DFT results

crystal  symmetry  case  method  remark  result  measured
CdHgZn2Te4  I-4  -  DFT-LDA  -  hole mass (harmonic mean over directions) 0.116 m_e  -
Hf3Fe2In  P4/mmm  -  vdW-DF-cx  doubtful: it includes the strain energy of another functional's geometry  formation energy -0.28 eV/atom  -
NaBaP3O9  P212121  at 300 K  r2SCAN meta-GGA  -  median speed (heat carriers) 2.3 km/s  -
InSb  -  -  LAK  -  isotropic shear modulus 22.0 GPa; isotropic Young's modulus 55.1 GPa; isotropic Poisson's ratio 0.253; elastic constant C11 56.6 GPa; elastic constant C12 27.4 GPa; elastic constant C13 27.4 GPa  shear modulus = 24.2 GPa (zincblende, isotropic polycrystal average), Young's modulus = 61.9 GPa (zincblende, isotropic polycrystal average), Poisson's ratio = 0.27 (sphalerite), C11 = 69.18 GPa (zincblende, extrapolated to 0 K from 4.2 K, at 10 MHz, ultrasound), C12 = 36.7 GPa (ZnS type, single crystal, adiabatic)